Computed values

Calculations on hexagonal InMg (#187) with CHGNet 0.3.0 (machine-learned potential) yield a volume of the unit cell of 47.94 Å³ and a number of atoms in the cell of 2.
With PET-MAD-S 1.6 (machine-learned potential), we obtain for hexagonal Al3Ti2C4 (#194) a volume of the unit cell of 194.1 Å³, a number of atoms in the cell of 18 and a volume per atom of 10.78 Å³.
Calculations on Ba5PrCoHf5O18 (R3) with r²SCAN+rVV10 yield a volume of the unit cell (hexagonal axes, Z = 3) of 1288 Å³.
Calculations on hexagonal In2SeS (#187) with PET-OMAD-S+D3(BJ) (machine-learned potential) yield a volume of the unit cell of 208.7 Å³ and a number of atoms in the cell of 8.
With DFT (r2SCAN), we obtain for triclinic SnCdSiGeO7 (#1) a volume of the unit cell (11 atoms) of 137.4 Å³ and a volume per atom of 12.49 Å³.
Calculations on monoclinic Ir8Rh2Fe (#12) with DFT (r2SCAN) yield a volume of the unit cell (22 atoms) of 306.9 Å³.
Calculations on elpasolite Cs2LiLaCl6 (Fm-3m) with DFT-PBEsol yield a volume of the unit cell of 1186 Å³ and a number of formula units Z of 4.
Calculations on RbKPdBr3Cl (Pm) with DFT (r2SCAN) yield a volume of the unit cell of 241.5 Å³, a number of formula units Z of 1 and a volume per atom of 34.49 Å³.
Calculations on tetragonal GaPt8 (#139) with PET-OMat-S (machine-learned potential) yield a volume of the unit cell (18 atoms) of 278.3 Å³.
Calculations on trigonal HgCd2SeTe2 (#156) with PET-OMat-S+D3(BJ) (machine-learned potential) yield a volume of the unit cell (Z = 1) of 197.5 Å³.
With DFT-PBE, we obtain for ScInN2 (C2) a volume of the unit cell of 295.6 Å³ and a number of formula units Z of 6.
With MS-PBEl, we obtain for tetragonal Al2ZrGe (#139) a volume of the unit cell of 139.1 Å³ and a number of atoms in the cell of 8.
Calculations on trigonal W3Ti2C2N3 (#156) with DFT-PBEsol yield a volume of the unit cell of 100.0 Å³, a number of formula units Z of 1 and a volume per atom of 10.00 Å³.
Calculations on tetragonal AuK2 (#139) with DFT-PBE yield a volume of the unit cell of 522.4 Å³, a number of atoms in the cell of 12 and a volume per atom of 43.53 Å³.
With DFT-PBEsol, we obtain for orthorhombic Cu3PtLa2 (#25) a volume of the unit cell of 122.3 Å³, a number of atoms in the cell of 6 and a volume per atom of 20.39 Å³.
Calculations on orthorhombic MoZrHf2C4 (#47) with BEEF-vdW yield a volume of the unit cell (8 atoms) of 96.51 Å³.